First-principles data

Crystal, Space group, Theory, Result
La2Al2PbGe3, "P3m1, trigonal", LDA, unit-cell volume (8 atoms) 189.3 Å³
LaSc2Zn, "P4/mmm, tetragonal", r2SCAN, volume of the unit cell 97.60 Å³; number of formula units Z 1; volume per atom 24.40 Å³
rock-salt LaSe, Fm-3m, PBEsol, unit cell volume (8 atoms) 218.1 Å³
Rh3Co5, P2/m, PBEsol, unit cell volume 94.33 Å³; number of formula units Z 1
L11 PtCu, -, EAM (force field), "cell volume (hexagonal axes, 6 atoms) 76.86 Å³"
MgO, "I4/m, tetragonal", LDA, unit cell volume 219.3 Å³; number of formula units Z 8
BaGeO3, "R-3, rhombohedral", PBEsol, cell volume (hexagonal axes) 419.7 Å³; number of atoms in the cell 30; volume per atom 13.99 Å³
ZnHg2STe2, "P3m1, trigonal", MACE-MPA-0 (machine-learned potential), cell volume 187.4 Å³; number of formula units Z 1
NaAgGa2S4, I-42m, MACE-MPA-0 (machine-learned potential), unit cell volume 366.8 Å³; number of formula units Z 2; volume per atom 22.92 Å³
Ba2V3F12, "R3, rhombohedral", r2SCAN, cell volume (hexagonal axes) 797.1 Å³; number of formula units Z 3
Hf3InN, "Pm-3m, cubic", HSE06, unit cell volume 88.62 Å³; number of formula units Z 1
Fe, "Fm-3m, cubic", PBE, conventional cell volume 41.11 Å³; number of atoms in the cell 4
Ti2Ni2AlBi, I-42d, MACE-MPA-0 (machine-learned potential), volume of the conventional unit cell 414.5 Å³; number of atoms in the cell 24
LaMoO4Cl, "P21/c, monoclinic", r2SCAN, unit cell volume (28 atoms) 451.4 Å³
VSiGe, "P3212, trigonal", r2SCAN, unit cell volume 121.0 Å³; number of formula units Z 3; volume per atom 13.44 Å³
Lu4SiCCl4, "P2/m, monoclinic", PBEsol+D3, unit-cell volume (10 atoms) 208.2 Å³
Ga6N5P, "P3m1, trigonal", r2SCAN, unit cell volume 152.2 Å³; number of formula units Z 1; volume per atom 12.69 Å³
Y8CTe3Se3, R-3m, r2SCAN+rVV10, cell volume V (hexagonal axes) 1212 Å³; number of atoms in the cell 45; volume per atom 26.93 Å³
D022 VAl3, -, r2SCAN, unit cell volume (Z = 2) 115.5 Å³
Ba2CuMgO2TeF, "P4/nmm, tetragonal", HSE06+D3, unit cell volume 285.8 Å³; number of atoms in the cell 16; volume per atom 17.86 Å³
Pb4GeTe5, "I4, tetragonal", PET-OMat-S (machine-learned potential), volume of the conventional unit cell 685.6 Å³; number of atoms in the cell 20
RuPdO4, "Cmmm, orthorhombic", MS0, unit-cell volume (Z = 2) 127.4 Å³
SrIrNi, "Imma, orthorhombic", r2SCAN, cell volume 213.7 Å³; number of formula units Z 4; volume per atom 17.81 Å³
Co4Ni4PtAl, "Cmmm, orthorhombic", r2SCAN, unit-cell volume 227.6 Å³; number of atoms in the cell 20